Computed values

revPBE gives tetragonal triuranium silicide a unit-cell volume of 311.5 Å³ and a number of atoms in the cell of 16.
SevenNet-l3i5 (machine-learned potential) predicts that Ba2FeI6 (Fm-3m) has a unit cell volume of 1358 Å³, a number of atoms in the cell of 36 and a volume per atom of 37.72 Å³.
r2SCAN meta-GGA gives K2PtH2 (Fdd2) a unit-cell volume (40 atoms) of 949.2 Å³ and a volume per atom of 23.73 Å³.
MACE-MPA-0 (machine-learned potential) gives tetragonal YRu<sub>2</sub>Ge<sub>2</sub> (I4/mmm, #139) a cell volume V of 181.9 Å³ and a number of atoms in the cell of 10.
PET-MAD-S 1.6 (machine-learned potential) gives rhombohedral Cd<sub>5</sub>MgSSe<sub>5</sub> (R3, #146) a volume of the unit cell (hexagonal axes, Z = 3) of 999.3 Å³.
GGA-PBEsol gives TiGe2O6 (C2) a cell volume V of 258.3 Å³ and a number of atoms in the cell of 18.
HSE06+D3 predicts that tetragonal RuBi<sub>4</sub>I<sub>2</sub> (I4/m, #87) has a unit-cell volume of 958.4 Å³ and a number of formula units Z of 4.
rev-vdW-DF2 predicts that tetragonal Rb<sub>2</sub>CdF<sub>2</sub>I<sub>2</sub> (I4/mmm, #139) has a unit cell volume (Z = 2) of 405.4 Å³.